DFT results

YMgNi2Ge2 (space group P-3m1) by r²SCAN → colour CIELAB (L*) 71, colour CIELAB (a*) 1, colour CIELAB (b*) 9, colour CIELAB (C*) 9
Sr2YAlS5 (space group No. 36) by r²SCAN → refractive indices for light polarised (along a) 2.237, refractive indices for light polarised (along b) 2.192, refractive indices for light polarised (along c) 2.172
Ta4CuAgGa2 (space group No. 6) by r²SCAN → density 12.96 g/cm³, mean distance to the nearest neighbour 2.697 Å, lattice constant a 4.369 Å, lattice constant b 3.490 Å, lattice constant c 8.703 Å, β of the conventional cell 92.85 °
K2Cu2NpSe4 (space group No. 12) by r2SCAN+rVV10 → electron effective mass 7.90 electron masses